First-principles data

Ag2BeSiO4 [Pc] by DFT-PBEsol -> unit cell volume 177.4 Å³, number of atoms in the cell 16, volume per atom 11.09 Å³
Ra2LaRuO6 [Fm-3m, cubic] by hybrid DFT (HSE06) (remark: not the ground state) -> unit cell volume (40 atoms) 639.5 Å³
CdZnSe2 [P3m1, trigonal] by DFT-PBE -> unit cell volume 106.3 Å³, number of formula units Z 1
PdZnO2 [R-3m, rhombohedral] by DFT-PBEsol -> unit cell volume (hexagonal axes) 136.9 Å³, number of atoms in the cell 12, volume per atom 11.41 Å³
B3AlNP3 [Amm2, orthorhombic] by DFT (LDA) -> unit cell volume 185.0 Å³, number of formula units Z 2, volume per atom 11.56 Å³
cinnabar (HgS) by PBE+D3(BJ) -> unit cell volume (6 atoms) 140.6 Å³
HfZr2TiN4 [Pmm2, orthorhombic] by PET-OMat-S (machine-learned potential) -> unit cell volume 91.48 Å³, number of atoms in the cell 8
CuCdBeGaTe4 [I-4, tetragonal] by DFT (r2SCAN) -> unit cell volume (Z = 2) 444.2 Å³
LaPdGe [I41md] by hybrid DFT (HSE06) -> unit cell volume (Z = 4) 277.5 Å³
Fe2O3 [I4_1/amd, tetragonal] by r2SCAN+U -> unit cell volume 883.2 Å³, number of formula units Z 16
Sn5GeSi2C2 [Cm, monoclinic] by hybrid DFT (HSE06) -> unit cell volume 443.9 Å³, number of atoms in the cell 20
MoOsIr2 [P2/m] by DFT (r2SCAN) -> unit cell volume (Z = 2) 115.0 Å³, volume per atom 14.37 Å³
CuRuCoNi [F-43m, cubic] by PET-OMat-S (machine-learned potential) -> unit cell volume 192.7 Å³, number of formula units Z 4
L12 PtPd3 [Pm-3m, cubic] by mBEEF -> unit cell volume (4 atoms) 58.50 Å³
C16H10Cl2N2O4 [P2_1/c, monoclinic] by r2SCAN+rVV10 -> unit cell volume 701.1 Å³, number of formula units Z 2, volume per atom 10.31 Å³
TiSi3C4 [P3m1, trigonal] by GFN1-xTB (tight binding) -> unit cell volume (8 atoms) 90.57 Å³